Calculated properties

* NbPr3O4I6 [P63/m, no. 176]: r2SCAN+rVV10 unit cell volume (28 atoms) 775.0 Å³
* PdPt4W [Pmmm, no. 47]: MACE-MPA-0 (machine-learned potential) unit-cell volume 93.07 Å³, number of atoms in the cell 6
* TaU2S6 [P21/c, no. 14]: r2SCAN meta-GGA volume of the unit cell 392.9 Å³, number of formula units Z 2
* NbTaLi2P2F2 [P-6m2, no. 187]: SevenNet-0 (machine-learned potential) unit cell volume 326.9 Å³, number of atoms in the cell 24, volume per atom 13.62 Å³
* SnSe2 [Fd-3m, no. 227]: r2SCAN meta-GGA cell volume 1308 Å³, number of formula units Z 16
* Si3Ge5 [P1, no. 1]: DFT (PBEsol) cell volume V 158.3 Å³, number of formula units Z 1
* VNb2O4 [P1, no. 1]: r2SCAN+U unit cell volume 268.2 Å³, number of formula units Z 3, volume per atom 12.77 Å³
* FeCrC2 [P-6m2, no. 187]: DFT (PBE) volume of the unit cell 38.57 Å³, number of formula units Z 1